Computed values

Ge<sub>3</sub>Si<sub>2</sub>C<sub>3</sub> (space group No. 42) | r2SCAN | volume of the unit cell: 427.7 Å³ | number of atoms in the cell: 32
TbCoSn<sub>2</sub> (space group No. 11) | r2SCAN | unit cell volume (8 atoms): 176.7 Å³
Mn<sub>6</sub>Hg<sub>2</sub>CN (space group No. 123) | PET-OMat-S (machine-learned potential) | cell volume (10 atoms): 130.1 Å³
CaAg<sub>2</sub>Se<sub>4</sub> (space group No. 88) | PBEsol | unit cell volume (28 atoms): 668.3 Å³